Calculations on β-gallium nitride with AM05 yield a unit cell volume (Z = 4) of 92.11 Å³.

With r²SCAN, we obtain for ordered Nb$_{3}$Sn$_{0.25}$Ge$_{0.75}$ (space group Fm-3) a unit cell volume (64 atoms) of 1117 Å³.

With r²SCAN, we obtain for Cu$_{3}$VO$_{6}$ (space group P-1) a unit cell volume (20 atoms) of 238.0 Å³.

Calculations on Ti4W5 (space group P-3m1) with r²SCAN yield a unit cell volume of 144.1 Å³ and a number of atoms in the cell of 9.

Calculations on TiMoSi$_{2}$ (space group Pmm2) with r²SCAN yield a unit cell volume (4 atoms) of 58.08 Å³.

Calculations on Ge$_{5}$HfN$_{8}$ (space group Pm) with PET-OMAD-S (machine-learned potential) yield a unit cell volume of 182.9 Å³ and a number of formula units Z of 1.

With GGA-PBE, we obtain for stannite-type CuZn$_{2}$InSe$_{4}$ a unit cell volume (16 atoms) of 391.5 Å³.

Calculations on wurtzite gallium arsenide (space group P6$_{3}$mc) with PET-OMAD-S (machine-learned potential) yield a unit cell volume of 90.84 Å³ and a number of formula units Z of 2.

With GGA-PBE, we obtain for zinc-blende gallium phosphide a unit cell volume (Z = 4) of 167.9 Å³ and a volume per atom of 20.99 Å³.

With r2SCAN+rVV10, we obtain for LaAuS$_{2}$ (space group Pnnm) a unit cell volume of 201.6 Å³ and a number of atoms in the cell of 8.

Calculations on indium monosulfide (space group R3m) with optB86b-vdW yield a unit cell volume (hexagonal axes, Z = 6) of 317.6 Å³.

Calculations on BaMn$_{2}$As$_{2}$O$_{10}$ (space group Fddd) with PBE+U yield a unit cell volume of 1603 Å³ and a number of formula units Z of 8.

With PET-OMAD-S (machine-learned potential), we obtain for InCu$_{2}$ (space group P-3m1) a unit cell volume of 45.68 Å³ and a number of formula units Z of 1.

Calculations on FrNaS (space group Cmcm) with GGA-PBEsol yield a unit cell volume of 421.5 Å³ and a number of formula units Z of 4.

With r²SCAN, we obtain for Li2PtSi (space group F-43m) a unit cell volume of 202.2 Å³ and a number of formula units Z of 4.

With GGA-PBEsol, we obtain for VCu (space group Pm-3m) a unit cell volume (2 atoms) of 24.90 Å³ and a volume per atom of 12.45 Å³.

Calculations on ScCo$_{6}$Ge$_{6}$ (space group P-62m) with r²SCAN yield a unit cell volume (Z = 1) of 166.8 Å³.

Calculations on sodium antimony disulfide (space group C2/m) with r²SCAN yield a unit cell volume of 377.0 Å³ and a number of atoms in the cell of 16.

Calculations on KCeFeS$_{3}$ (space group Cmcm) with r2SCAN+rVV10 yield a unit cell volume of 601.0 Å³, a number of atoms in the cell of 24 and a volume per atom of 25.04 Å³.

With rigid-ion Morse (force field), we obtain for ordered Ge$_{0.5}$Si$_{0.5}$O$_{2}$ (space group P6$_{3}$mc) a unit cell volume (12 atoms) of 226.3 Å³ and a volume per atom of 18.86 Å³.

Calculations on In$_{4}$Al$_{2}$P$_{3}$As$_{3}$ (space group P3m1) with GFN1-xTB (tight binding) yield a unit cell volume (Z = 1) of 297.1 Å³ and a volume per atom of 24.76 Å³.

With HSE, we obtain for MgCu$_{2}$S$_{2}$ (space group R-3m) a unit cell volume (hexagonal axes) of 239.6 Å³ and a number of formula units Z of 3.

Calculations on Pb3Zn3Te5Se (space group Cm) with optB88-vdW yield a unit cell volume (Z = 2) of 805.1 Å³ and a volume per atom of 33.55 Å³.

Calculations on rock-salt cadmium telluride with LDA yield a unit cell volume of 207.0 Å³ and a number of atoms in the cell of 8.

Calculations on alpha-Bi(SeO$_{3}$)Cl with r²SCAN yield a unit cell volume of 452.2 Å³ and a number of atoms in the cell of 24.

Calculations on La$_{2}$BiO$_{2}$ (space group Cmcm) with r²SCAN yield a unit cell volume (Z = 8) of 947.6 Å³.

With LDA, we obtain for cesium auride (space group Pm-3m) a unit cell volume of 66.73 Å³ and a number of atoms in the cell of 2.

With r²SCAN, we obtain for La$_{9}$In$_{2}$Al (space group P4/mmm) a unit cell volume of 386.4 Å³ and a number of formula units Z of 1.

With r²SCAN, we obtain for Sr$_{2}$CdSb$_{2}$ (space group Cmc2$_{1}$) a unit cell volume of 682.0 Å³, a number of atoms in the cell of 20 and a volume per atom of 34.10 Å³.

Calculations on CaZnUO5 (space group Pnma) with r²SCAN yield a unit cell volume (32 atoms) of 502.4 Å³.

Calculations on Ba$_{2}$CaNbO$_{6}$ (space group C2/m) with r²SCAN yield a unit cell volume of 308.0 Å³ and a number of formula units Z of 2.

Calculations on Yb3CdIn2 (space group P-3m1) with r²SCAN yield a unit cell volume (6 atoms) of 160.0 Å³ and a volume per atom of 26.67 Å³.